BaCa2Au3 in Cmmm by r2SCAN -> mean Bader charge (Ba) 1.18 e, mean Bader charge (Ca) 1.40 e, mean Bader charge (Au) -1.33 e
Mn(N2H4)(SO4) in Pccn, (101) surface by r2SCAN -> surface energy 0.44 J/m²
tetragonal Ga2Se2S in I4_1md by r2SCAN with spin–orbit coupling -> valence spin splitting 0.00 meV, conduction spin splitting 0.00 meV, conduction spin splitting coefficient α 0.19 eV Å
KYCu2Sb2 in P-3m1 by r2SCAN+rVV10 -> states at Fermi level with spin-orbit coupling 0.19 per eV per atom